{"formula": "Cu2CdGeTe3S", "sg": "Cm", "case": "Cu-site Co", "xc": "HSE06 hybrid DFT", "ε(1+/0) − Ev [eV]": 0.45, "donor ionization energy (1+/0) [eV]": 0.31}
{"formula": "Mn2Hf2CSi2", "sg": "I4/mmm", "case": "collinear AFM, moments changing sign from one (001) plane to the next", "xc": "HSE06 hybrid DFT", "remark": "doubtful: it includes the strain energy of another functional's geometry", "energy relative to the FM-initialized state [meV per Mn atom]": -9.50}
{"formula": "PdGaO2", "sg": "P6_3/mmc", "case": "neutral Ga vacancy, 32 atoms/cell", "xc": "MS-PBEl", "electronic density of states near the Fermi level (within about 0.4 eV) [states/eV per atom]": 0.436}
{"formula": "Y2Pt4CuAl3", "sg": "P-4m2", "xc": "r2SCAN meta-GGA", "minimum platinum–aluminum bond distance d_min [Å]": 2.44, "minimum platinum–copper bond distance d_min [Å]": 2.55, "minimum yttrium–platinum bond distance d_min [Å]": 3.08}